DFT results

Within r²SCAN+rVV10 shifted to the HSE06 gap, InAlF6 (space group C2/m) is found to have an onset of direct absorption at 1 per μm of 7.46 eV, a calculated onset above band gap of 0.14 eV, an onset of direct absorption at 10 per μm of 8.06 eV, a direct absorption at 589 nm of 0.00 per μm and an efficiency of an ideal solar cell 0.5 μm thick by direct absorption of 0.0 %.

Rb2LiRhCl6 (space group P-3m1) was studied in r²SCAN+rVV10 shifted to the HSE06 gap, where its onset of direct absorption at 1 per μm equals 3.57 eV, its calculated onset above band gap equals 0.24 eV, its onset of direct absorption at 10 per μm equals 4.73 eV, its direct absorption at 589 nm equals 0.00 per μm and its efficiency of an ideal solar cell 0.5 μm thick by direct absorption equals 1.1 %.

Within r²SCAN shifted to the HSE06 gap, CsSrIrH6 (space group P312) is found to have an onset of direct absorption at 1 per μm of 4.16 eV, a calculated onset above band gap of 0.42 eV, an onset of direct absorption at 10 per μm of 4.98 eV, a direct absorption at 589 nm of 0.00 per μm and an efficiency of an ideal solar cell 0.5 μm thick by direct absorption of 0.1 %.

Within r²SCAN+rVV10 shifted to the HSE06 gap, RbZn2NpCl8 (space group R-3) is found to have an onset of direct absorption at 1 per μm of 4.92 eV, a calculated onset above band gap of 1.04 eV, an onset of direct absorption at 10 per μm of 5.10 eV, a direct absorption at 589 nm of 0.00 per μm and an efficiency of an ideal solar cell 0.5 μm thick by direct absorption of 0.0 %.

La2Si2O7 (space group P1) was studied in r²SCAN shifted to the HSE06 gap, where its onset of direct absorption at 1 per μm equals 6.36 eV, its calculated onset above band gap equals 0.20 eV, its onset of direct absorption at 10 per μm equals 6.85 eV, its direct absorption at 589 nm equals 0.00 per μm and its efficiency of an ideal solar cell 0.5 μm thick by direct absorption equals 0.0 %.

Within r²SCAN shifted to the HSE06 gap, Na2GeOS2 (space group Cmc21) is found to have an onset of direct absorption at 1 per μm of 4.17 eV, a calculated onset above band gap of 0.48 eV, an onset of direct absorption at 10 per μm of 4.65 eV, a direct absorption at 589 nm of 0.00 per μm and an efficiency of an ideal solar cell 0.5 μm thick by direct absorption of 0.0 %.

Within r²SCAN shifted to the HSE06 gap, narsarsukite (Na2TiSi4O11) is found to have an onset of direct absorption at 1 per μm of 4.48 eV, a calculated onset above band gap of 0.00 eV, an onset of direct absorption at 10 per μm of 4.48 eV, a direct absorption at 589 nm of 0.00 per μm and an efficiency of an ideal solar cell 0.5 μm thick by direct absorption of 0.0 %.

Within r²SCAN shifted to the HSE06 gap, LiAlSe2 (space group Pna2_1) is found to have an onset of direct absorption at 1 per μm of 4.24 eV, a calculated onset above band gap of 0.07 eV, an onset of direct absorption at 10 per μm of 4.70 eV, a direct absorption at 589 nm of 0.00 per μm and an efficiency of an ideal solar cell 0.5 μm thick by direct absorption of 0.0 %.

Within r²SCAN+U shifted to the HSE06 gap, SrFe3(CO3)4 (space group R3) is found to have an onset of direct absorption at 1 per μm of 3.87 eV, a calculated onset above band gap of 0.08 eV, an onset of direct absorption at 10 per μm of 6.24 eV, a direct absorption at 589 nm of 0.00 per μm and an efficiency of an ideal solar cell 0.5 μm thick by direct absorption of 0.1 %.

Within r²SCAN+rVV10 shifted to the HSE06 gap, C8H20Cu4N2O18P4 (space group P-1) is found to have an onset of direct absorption at 1 per μm of 4.36 eV, a calculated onset above band gap of 0.33 eV, an onset of direct absorption at 10 per μm of 4.47 eV, a direct absorption at 589 nm of 0.00 per μm and an efficiency of an ideal solar cell 0.5 μm thick by direct absorption of 0.0 %.

BiSbO3 (space group Pnnm) was studied in r²SCAN+rVV10 shifted to the HSE06 gap, where its onset of direct absorption at 1 per μm equals 3.83 eV, its calculated onset above band gap equals 0.02 eV, its onset of direct absorption at 10 per μm equals 4.02 eV, its direct absorption at 589 nm equals 0.00 per μm and its efficiency of an ideal solar cell 0.5 μm thick by direct absorption equals 0.2 %.

CsAlP2S7 (space group C2) was studied in r²SCAN+rVV10 shifted to the HSE06 gap, where its onset of direct absorption at 1 per μm equals 3.83 eV, its calculated onset above band gap equals 0.15 eV, its onset of direct absorption at 10 per μm equals 4.04 eV, its direct absorption at 589 nm equals 0.00 per μm and its efficiency of an ideal solar cell 0.5 μm thick by direct absorption equals 0.3 %.